Calculated properties

Compound & Space group & System & Method & εs (AMSET input) & Effective polar-optical-phonon (POP) energy [meV] \\
\hline
Mg2ZnSbAs & P3m1 & temperature: 300, bands: hse06, carriers: electrons, doping: 19 & phonons at Γ and the response to a field (r²SCAN) & 27.7 & 27 \\